Simulation summary

At the PET-MAD-S 1.6 (machine-learned potential) level, SrRh$_{4}$P$_{3}$ in P4/mmm, no. 123 shows a softest optical mode frequency at q = 0 (negative if unstable) of 70.14 cm-1.